* Pa2ICl8 (space group #12): r²SCAN+rVV10 net spin moment 0.09 μB/atom